First-principles data

According to PET-OMat-S (machine-learned potential), AgInTi [P6₃/mmc] has a unit cell volume of 114.5 Å³ and a number of formula units Z of 2.